Task: estimate the PBEsol result for Pt₅Ni₃Si₄ (I-42m) (I-42m-type order, 75% pairs of dissimilar atoms).
Answer: density of states within about 0.4 eV of the Fermi energy 0.390 states/eV per atom

Q: What does PBEsol give for Zr₂Se (Cmcm)?
A: The density of states within about 0.4 eV of the Fermi energy is 0.587 states/eV per atom and the maximum phonon frequency at Γ (simulation cell) is 247.2 cm⁻¹.

Task: estimate the PBEsol result for LiZn2GaAl (F222).
Answer: density of states within about 0.4 eV of the Fermi energy 0.366 states/eV per atom and maximum phonon frequency at Γ (simulation cell) 314.4 cm⁻¹

Q: What does BEEF-vdW give for Ba3MnSb2O6 (P-3)?
A: The density of states within about 0.4 eV of the Fermi energy is 0.215 states/eV per atom, the spin polarisation near the Fermi level is 11.29 % and the maximum local spin moment is 4.312 μB.

Q: What does PBEsol give for Ni₃PtS₆ (R3)?
A: The density of states within about 0.4 eV of the Fermi energy is 0.563 states/eV per atom.

Task: estimate the PBEsol result for a neutral vacancy on the Zr sublattice (next to 1 Y, 4 Zn and 8 Zr) in ZnZr₂Y (P4mm) (periodic cell with 32 atoms).
Answer: density of states within about 0.4 eV of the Fermi energy 1.044 states/eV per atom

Task: estimate the r²SCAN result for a Zr-on-La substitution in AlCu₂LaMg (I-4m2) (substituted fraction x = 1/5).
Answer: density of states within about 0.4 eV of the Fermi energy 0.697 states/eV per atom

Task: estimate the TM result for AlNiRuCo (P4/nmm) (1/1 SL).
Answer: density of states within about 0.4 eV of the Fermi energy 0.920 states/eV per atom, spin polarisation near the Fermi level -7.65 % and maximum local spin moment 1.205 μB